Simulation summary

Task: estimate the r2SCAN result for AlZn2NiLa (Imm2, no. 44).
Answer: energy above hull 112 meV/atom, cohesive energy 3.42 eV/atom, states at Fermi level 0.75 per eV per atom, unenhanced Sommerfeld coefficient 8.85 mJ/(mol K²) and density 6.37 g/cm³

Task: estimate the r2SCAN result for RhMo3Ti4 (Pmmm, no. 47).
Answer: energy above hull 65 meV/atom, cohesive energy 5.41 eV/atom, states at Fermi level 1.16 per eV per atom, unenhanced Sommerfeld coefficient 21.84 mJ/(mol K²) and density 7.86 g/cm³

Q: What does r2SCAN+rVV10 give for VCr2MnTe6 (R3, no. 146)?
A: The energy above hull is 64 meV/atom, the cohesive energy is 3.54 eV/atom, the states at Fermi level is 0.48 per eV per atom, the unenhanced Sommerfeld coefficient is 11.2 mJ/(mol K²), the density is 6.38 g/cm³ and the formation energy with spin-orbit coupling is -0.442 eV/atom.

Q: What does r2SCAN give for Ta2HfC2 (Immm, no. 71)?
A: The energy above hull is 86 meV/atom, the cohesive energy is 8.27 eV/atom, the states at Fermi level is 0.28 per eV per atom, the unenhanced Sommerfeld coefficient is 3.35 mJ/(mol K²), the density is 13.7 g/cm³ and the formation energy with spin-orbit coupling is -0.772 eV/atom.

Q: What does r2SCAN give for InLa12Si6 (Im-3, no. 204)?
A: The energy above hull is 45 meV/atom, the cohesive energy is 4.69 eV/atom, the states at Fermi level is 0.46 per eV per atom, the unenhanced Sommerfeld coefficient is 20.3 mJ/(mol K²) and the density is 5.48 g/cm³.

Task: estimate the r2SCAN result for Pd3BaP2 (C2/m, no. 12).
Answer: energy above hull 45 meV/atom, cohesive energy 4.30 eV/atom, states at Fermi level 0.51 per eV per atom, unenhanced Sommerfeld coefficient 7.20 mJ/(mol K²) and density 7.33 g/cm³

Q: What does r2SCAN+rVV10 give for IrK2Br2Cl4 (I4/mmm, no. 139)?
A: The energy above hull is 7 meV/atom, the cohesive energy is 3.31 eV/atom, the states at Fermi level is 0.55 per eV per atom, the unenhanced Sommerfeld coefficient is 11.70 mJ/(mol K²), the density is 4.03 g/cm³ and the formation energy with spin-orbit coupling is -1.362 eV/atom.

Task: estimate the r2SCAN result for alpha-nickel diarsenide (NiAs2).
Answer: energy above hull 0.0 meV/atom, cohesive energy 3.74 eV/atom, states at Fermi level 0.14 per eV per atom, unenhanced Sommerfeld coefficient 1.02 mJ/(mol K²) and density 7.20 g/cm³
Experiment gives NiAs2 (Pbca) a density of 7.12 g/cm³ (pararammelsbergite).

Task: estimate the r2SCAN result for BiSnCa2N (P4/mmm, no. 123).
Answer: energy above hull 118 meV/atom, cohesive energy 3.61 eV/atom, states at Fermi level 0.20 per eV per atom, unenhanced Sommerfeld coefficient 2.30 mJ/(mol K²), density 6.08 g/cm³ and formation energy with spin-orbit coupling -0.693 eV/atom

Q: What does r2SCAN+rVV10 give for Co2Y5Te2 (Cmcm, no. 63)?
A: The energy above hull is 0.0 meV/atom, the cohesive energy is 4.87 eV/atom, the states at Fermi level is 0.65 per eV per atom, the unenhanced Sommerfeld coefficient is 13.86 mJ/(mol K²), the density is 6.06 g/cm³ and the formation energy with spin-orbit coupling is -0.785 eV/atom.

Task: estimate the r2SCAN result for SnAu8Mg2 (Immm, no. 71).
Answer: energy above hull 73 meV/atom, cohesive energy 3.35 eV/atom, states at Fermi level 0.29 per eV per atom, unenhanced Sommerfeld coefficient 7.5 mJ/(mol K²), density 14.31 g/cm³ and formation energy with spin-orbit coupling -0.251 eV/atom

Q: What does r2SCAN give for PdCu14Ge (Amm2)?
A: The energy above hull is 29 meV/atom, the cohesive energy is 3.93 eV/atom, the states at Fermi level is 0.32 per eV per atom, the unenhanced Sommerfeld coefficient is 12.0 mJ/(mol K²) and the density is 9.31 g/cm³.